DFT results

We ran LDA on Zr2GeS5Te (space group Cm) and found that its cell volume V is 413.4 Å³ and its number of atoms in the cell is 18.
We ran HSE06+D3 on rocksalt PbPo and found that its cell volume V is 275.2 Å³ and its number of formula units Z is 4.